DFT results

zinc aluminate spinel (space group Fd-3m, #227) was studied in r2SCAN, where its temperature derivative of the energy gap at 300 K equals -0.52 meV/K, its zero-point renormalisation (ZPR) of Eg equals -576 meV, its Eg(300 K) − Eg(static lattice) equals -644 meV, its ΔEg (0 K → 300 K) equals -68 meV and its Tr(ε∞)/3 equals 3.20.
Within r2SCAN, ordered AlSb0.25As0.75 (space group P-43m, #215) is found to have a temperature derivative of the energy gap at 300 K of -0.34 meV/K, a zero-point renormalisation (ZPR) of Eg of -64 meV, an Eg(300 K) − Eg(static lattice) of -134 meV, a ΔEg (0 K → 300 K) of -70 meV and a Tr(ε∞)/3 of 8.80.
Cu2CdSiTeS3 (space group Cm, #8) was studied in r2SCAN, where its lattice dilation term of the bandgap temperature coefficient at 300 K equals -0.12 meV/K, its thermal-expansion term of the zero-point band-gap renormalisation equals -22 meV and its thermal expansion contribution to the band gap renormalization at 300 K (including zero-point expansion) equals -43 meV.
MgHgSi2P4 (space group I-4) was studied in r2SCAN, where its lattice dilation term of the bandgap temperature coefficient at 300 K equals -0.11 meV/K, its thermal-expansion term of the zero-point band-gap renormalisation equals -14 meV and its thermal expansion contribution to the band gap renormalization at 300 K (including zero-point expansion) equals -36 meV.
stannite Cu2BeSnS4 was studied in r2SCAN, where its temperature derivative of the energy gap at 300 K equals -0.16 meV/K, its zero-point renormalisation (ZPR) of Eg equals -73 meV, its Eg(300 K) − Eg(static lattice) equals -92 meV, its ΔEg (0 K → 300 K) equals -19 meV and its Tr(ε∞)/3 equals 8.90.
Within r2SCAN, Ca3Al2O6 (tricalcium aluminate) (space group I4/mmm, #139) is found to have a fixed-lattice el-ph contribution to dE_g/dT at 300 K of -0.49 meV/K, a zero-point vibrational correction to the bandgap without lattice expansion of -539 meV and a fixed-lattice el-ph ΔEg(300 K) including ZPR of -601 meV.
Within r2SCAN, In7AlSb8 (space group F-43m) is found to have a lattice dilation term of the bandgap temperature coefficient at 300 K of -0.11 meV/K, a thermal-expansion term of the zero-point band-gap renormalisation of -19 meV and a thermal expansion contribution to the band gap renormalization at 300 K (including zero-point expansion) of -39 meV.
Ca2HfO4 (space group Pbam, #55) was studied in r2SCAN, where its lattice dilation term of the bandgap temperature coefficient at 300 K equals -0.07 meV/K, its thermal-expansion term of the zero-point band-gap renormalisation equals -16 meV and its thermal expansion contribution to the band gap renormalization at 300 K (including zero-point expansion) equals -28 meV.
chalcopyrite silver aluminum sulfide was studied in r2SCAN, where its lattice dilation term of the bandgap temperature coefficient at 300 K equals -0.04 meV/K, its thermal-expansion term of the zero-point band-gap renormalisation equals -22 meV and its thermal expansion contribution to the band gap renormalization at 300 K (including zero-point expansion) equals -25 meV.
Within r2SCAN, zircon-type bismuth vanadate is found to have a lattice dilation term of the bandgap temperature coefficient at 300 K of 0.10 meV/K, a thermal-expansion term of the zero-point band-gap renormalisation of 23 meV and a thermal expansion contribution to the band gap renormalization at 300 K (including zero-point expansion) of 45 meV.
Within r2SCAN, cubic zinc indium sulfide (space group Fd-3m, #227) is found to have a lattice dilation term of the bandgap temperature coefficient at 300 K of -0.19 meV/K, a thermal-expansion term of the zero-point band-gap renormalisation of -35 meV and a thermal expansion contribution to the band gap renormalization at 300 K (including zero-point expansion) of -72 meV.
Within r2SCAN, cubic copper nitride is found to have a fixed-lattice el-ph contribution to dE_g/dT at 300 K of 0.08 meV/K, a zero-point vibrational correction to the bandgap without lattice expansion of 4 meV and a fixed-lattice el-ph ΔEg(300 K) including ZPR of 24 meV.